crystal; symmetry; method; result
PuS2O9; P-1, no. 2; r2SCAN meta-GGA; "minimum sulfur–oxygen bond distance d_min 1.42 angstrom; minimum plutonium–oxygen bond distance d_min 1.72 angstrom"
CaLi4As2; R-3m, no. 166; r2SCAN meta-GGA; "minimum lithium–arsenic bond distance d_min 2.51 angstrom; minimum calcium–arsenic bond distance d_min 3.15 angstrom"
Ta3Nb4Mn; P4/mmm; r2SCAN meta-GGA; "minimum niobium–manganese bond distance d_min 2.77 angstrom; minimum tantalum–niobium bond distance d_min 2.84 angstrom"
MnSiPO; Pmc21, no. 26; r2SCAN meta-GGA; "minimum silicon–oxygen bond distance d_min 1.63 angstrom; minimum silicon–phosphorus bond distance d_min 2.24 angstrom; minimum manganese–phosphorus bond distance d_min 2.50 angstrom"
C12H30IN6NaO6; R-3, no. 148; r²SCAN+rVV10; "minimum oxygen–hydrogen bond distance d_min 1.01 angstrom; minimum nitrogen–hydrogen bond distance d_min 1.02 angstrom; minimum carbon–hydrogen bond distance d_min 1.10 angstrom; minimum sodium–oxygen bond distance d_min 2.37 angstrom; minimum hydrogen–iodine bond distance d_min 2.94 angstrom"
Ir2AuZn4; Cmmm; r2SCAN meta-GGA; "nearest-neighbour spacing d(Zn–Zn) 2.50 angstrom; minimum iridium–zinc bond distance d_min 2.59 angstrom; minimum gold–zinc bond distance d_min 2.60 angstrom"
Na3MnCO7P; P21/m, no. 11; r²SCAN+U; "minimum carbon–oxygen bond distance d_min 1.28 angstrom; minimum phosphorus–oxygen bond distance d_min 1.54 angstrom; minimum manganese–oxygen bond distance d_min 2.09 angstrom; minimum sodium–oxygen bond distance d_min 2.31 angstrom"
Al5C3N; P63/mmc, no. 194; r2SCAN meta-GGA; "minimum aluminum–carbon bond distance d_min 1.92 angstrom; minimum aluminum–nitrogen bond distance d_min 1.92 angstrom"
EuSrBr4; P2/m, no. 10; r²SCAN+rVV10; "minimum europium–bromine bond distance d_min 3.03 angstrom; minimum strontium–bromine bond distance d_min 3.05 angstrom"
Al3Pd2Ca3; Pnma, no. 62; r2SCAN meta-GGA; "minimum palladium–aluminum bond distance d_min 2.53 angstrom; minimum calcium–aluminum bond distance d_min 3.04 angstrom; minimum calcium–palladium bond distance d_min 3.07 angstrom"
Na2PdN4O8; Pna21, no. 33; r2SCAN meta-GGA; "minimum nitrogen–oxygen bond distance d_min 1.23 angstrom; minimum palladium–nitrogen bond distance d_min 2.03 angstrom; minimum sodium–oxygen bond distance d_min 2.38 angstrom"
CuRh2W; Pmmn, no. 59; r2SCAN meta-GGA; "minimum tungsten–rhodium bond distance d_min 2.60 angstrom; minimum rhodium–copper bond distance d_min 2.64 angstrom"
Ga13Au2; P-1, no. 2; r2SCAN meta-GGA; "nearest-neighbour spacing d(Ga–Ga) 2.60 angstrom; minimum gold–gallium bond distance d_min 2.61 angstrom"
FeLi4SbO6; C2, no. 5; r²SCAN+U; "minimum antimony–oxygen bond distance d_min 1.98 angstrom; minimum iron–oxygen bond distance d_min 2.02 angstrom; minimum lithium–oxygen bond distance d_min 2.07 angstrom"
Ca4H6O; P42/nmc, no. 137; r2SCAN meta-GGA; "minimum calcium–oxygen bond distance d_min 2.22 angstrom; minimum calcium–hydrogen bond distance d_min 2.30 angstrom"
La2O; P4/mmm, no. 123; r2SCAN meta-GGA; minimum lanthanum–oxygen bond distance d_min 2.56 angstrom
W2SeS3; Pm, no. 6; r²SCAN+rVV10; "minimum tungsten–sulfur bond distance d_min 2.40 angstrom; minimum tungsten–selenium bond distance d_min 2.53 angstrom"
Mg3Si4O10(OH)2; P-1; r²SCAN+rVV10; "minimum hydrogen–oxygen bond distance d_min 0.96 angstrom; minimum silicon–oxygen bond distance d_min 1.62 angstrom; minimum magnesium–oxygen bond distance d_min 2.05 angstrom"
GdPrCl3; C2/m, no. 12; r²SCAN+rVV10; "minimum gadolinium–chlorine bond distance d_min 2.78 angstrom; minimum praseodymium–chlorine bond distance d_min 2.82 angstrom"
PdNb2S6; C2/m, no. 12; r²SCAN+rVV10; "minimum palladium–sulfur bond distance d_min 2.33 angstrom; minimum niobium–sulfur bond distance d_min 2.48 angstrom"
Sc4HfN4; R-3m; r2SCAN meta-GGA; "minimum scandium–nitrogen bond distance d_min 2.18 angstrom; minimum hafnium–nitrogen bond distance d_min 2.24 angstrom"
Li2CuTaSe4; P-42m; r²SCAN+rVV10; "minimum tantalum–selenium bond distance d_min 2.42 angstrom; minimum copper–selenium bond distance d_min 2.44 angstrom; minimum lithium–selenium bond distance d_min 2.59 angstrom"
MnYKS3; Cmcm, no. 63; r²SCAN+rVV10; "minimum manganese–sulfur bond distance d_min 2.34 angstrom; minimum yttrium–sulfur bond distance d_min 2.74 angstrom; minimum potassium–sulfur bond distance d_min 3.21 angstrom"
Rh2RuZrB; P4/mmm, no. 123; r2SCAN meta-GGA; "minimum rhodium–boron bond distance d_min 2.04 angstrom; minimum ruthenium–boron bond distance d_min 2.07 angstrom; minimum zirconium–ruthenium bond distance d_min 2.89 angstrom"
ZnGa3Sn; P21/m; r2SCAN meta-GGA; "nearest-neighbour spacing d(Ga–Ga) 2.54 angstrom; minimum zinc–gallium bond distance d_min 2.60 angstrom; minimum gallium–tin bond distance d_min 2.75 angstrom"
Rb2ScNp3O12; C2/m; r²SCAN+U; "minimum neptunium–oxygen bond distance d_min 1.91 angstrom; minimum scandium–oxygen bond distance d_min 2.09 angstrom; minimum rubidium–oxygen bond distance d_min 3.20 angstrom"
GaNb4C2As; P-6m2, no. 187; r2SCAN meta-GGA; "minimum niobium–carbon bond distance d_min 2.20 angstrom; minimum niobium–arsenic bond distance d_min 2.65 angstrom; minimum niobium–gallium bond distance d_min 2.81 angstrom"
Bi3Mg3Ac; R-3, no. 148; r²SCAN+rVV10; "minimum magnesium–bismuth bond distance d_min 2.92 angstrom; minimum actinium–bismuth bond distance d_min 3.41 angstrom"
Cu3Zr2; P4/nmm, no. 129; r2SCAN meta-GGA; "nearest-neighbour spacing d(Cu–Cu) 2.62 angstrom; minimum zirconium–copper bond distance d_min 2.71 angstrom"
Zn4FeMn; P4/mmm, no. 123; r2SCAN meta-GGA; "minimum iron–zinc bond distance d_min 2.63 angstrom; nearest-neighbour spacing d(Mn–Mn) 2.68 angstrom; nearest-neighbour spacing d(Zn–Zn) 2.68 angstrom"
SrPd2Al5; Immm; r2SCAN meta-GGA; "minimum palladium–aluminum bond distance d_min 2.39 angstrom; minimum strontium–palladium bond distance d_min 3.33 angstrom"
cryolite-type YNa3Cl6; -; r²SCAN+rVV10; "minimum yttrium–chlorine bond distance d_min 2.62 angstrom; minimum sodium–chlorine bond distance d_min 2.69 angstrom"